First-principles data

| Formula | Space group | Theory | Mean interband contribution to Im ε between 800 and 2500 nm | Volume-normalized absorption cross-section of a small spherical particle in water, averaged over λ = 700–1350 nm [μm² per μm³] | Volume-normalized absorption cross-section of a small spherical particle in water, averaged over λ = 400–700 nm [μm² per μm³] |
|---|---|---|---|---|---|
| CoNi2Pt2 | C2/m | r2SCAN+rVV10 | 49.5 | 3.4 | 12.3 |